DFT results

CaLa2AlN (space group P4/mmm)
functional: r2SCAN+rVV10
shear modulus μ: 45.5 GPa
elastic modulus (E): 111 GPa
Poisson's ratio ν: 0.22
density: 4.71 g/cm3
bulk modulus −V(∂P/∂V): 66.3 GPa
A^U: 0.04